Simulation summary

According to r2SCAN, tetragonal RbMg4Sb3 (P4/mmm, tetragonal) has a total spin moment of 0.00 μB per formula unit.
According to LDA, trigonal MnSeTe (P3m1, trigonal) has a total spin moment of 2.17 μB per formula unit.
At the r²SCANh level, monoclinic W3O8I2 (C2/c, monoclinic) shows a magnetic moment per formula unit of 0.00 μB.
At the r2SCAN level, rhombohedral Ba8Pd15B (R3m, rhombohedral) shows a total spin moment per formula unit of 0.00 μB.